DFT results

r²SCAN+U+rVV10 predicts that VSbO4Se (P21) has a conventional cell volume of 1040 Å³ and a number of formula units Z of 10.
PBEsol gives RhGe (Pnma) a conventional cell volume (Z = 4) of 119.3 Å³.
SevenNet-0 (machine-learned potential) predicts that trigonal WMoN2 (P-3m1) has a volume of the conventional unit cell of 41.17 Å³ and a number of formula units Z of 1.
PBEsol predicts that orthorhombic ErHf2Zr (Pmm2) has a unit-cell volume of 92.08 Å³ and a number of formula units Z of 1.
SevenNet-l3i5 (machine-learned potential) predicts that trigonal Mg3O2Se (P-3m1) has a volume of the unit cell (Z = 1) of 80.19 Å³.
MACE-MPA-0 (machine-learned potential) gives monoclinic AgNi5Sn2 (Pm) a unit cell volume (8 atoms) of 111.0 Å³.
TM gives tetragonal MoMn2Pt (P4/mmm) (remark: doubtful: it relaxed to a cell whose proportions differ from the given one's by over 8%) a cell volume (Z = 1) of 54.86 Å³ and a volume per atom of 13.72 Å³.
PET-OMAD-S+D3(BJ) (machine-learned potential) predicts that trigonal HfMo2Se8 (P-3m1) (remark: doubtful: it relaxed to a cell whose proportions differ from the given one's by over 8%) has a cell volume (Z = 1) of 280.4 Å³ and a volume per atom of 25.49 Å³.
SevenNet-0 (machine-learned potential) predicts that rhombohedral ordered Zn0.25Hg0.75S0.25Te0.75 (R3m) has a unit cell volume (hexagonal axes) of 780.0 Å³ and a number of atoms in the cell of 24.
PET-OMat (a learned potential that was trained on PBE), at its own relaxed structure and not DFT's predicts that orthorhombic Pd2Al (Pnma) has a volume of the unit cell (12 atoms) of 176.5 Å³.
PBEsol gives Ag2Te (Cmce) a unit cell volume of 272.1 Å³ and a number of formula units Z of 4.
r²SCAN+rVV10 gives monoclinic (H3O)Sc(H5O2)F5·2H2O (Pc) a volume of the unit cell (46 atoms) of 408.9 Å³ and a volume per atom of 8.890 Å³.
r2SCAN predicts that TiTaNb3 (C2/m) has a cell volume V (20 atoms) of 356.6 Å³.
SevenNet-l3i5 (machine-learned potential) gives monoclinic Mg5ZnO6 (P2/m) a volume of the unit cell of 116.8 Å³, a number of atoms in the cell of 12 and a volume per atom of 9.730 Å³.
MACE-MPA-0 (machine-learned potential) predicts that tetragonal Zn2SeTe (P-4m2) has a unit cell volume of 107.0 Å³, a number of formula units Z of 1 and a volume per atom of 26.75 Å³.
PBEsol gives tetragonal InAl4PSb4 (I-4) a unit cell volume of 561.7 Å³, a number of formula units Z of 2 and a volume per atom of 28.09 Å³.
PBEsol gives trigonal ordered Sn0.25Ge0.625Si0.125 (P3m1) a cell volume V (8 atoms) of 201.9 Å³.
PBEsol gives monoclinic RbAuBr4 (P21/c) a unit cell volume (Z = 2) of 397.8 Å³ and a volume per atom of 33.15 Å³.
MS0 predicts that trigonal Nb2Ru (P-3m1) has a cell volume V of 97.27 Å³ and a number of atoms in the cell of 6.
r²SCAN+rVV10 predicts that triclinic C12H30N4O4 (P-1) has a unit cell volume of 379.0 Å³ and a number of formula units Z of 1.
PBEsol gives tetragonal Ti2Pt2SnPb (P-4m2) a unit cell volume (6 atoms) of 119.5 Å³.
SevenNet-l3i5 (machine-learned potential) predicts that monoclinic Ge3Sn3Si2 (Cm) has a cell volume of 427.3 Å³, a number of formula units Z of 2 and a volume per atom of 26.71 Å³.
MACE-MPA-0 (machine-learned potential) gives hexagonal Ti2RuAl3 (P63/mmc) a volume of the conventional unit cell of 187.6 Å³ and a number of atoms in the cell of 12.
PBEsol gives tetragonal LaSnO (P4/nmm) a volume of the conventional unit cell (6 atoms) of 135.9 Å³.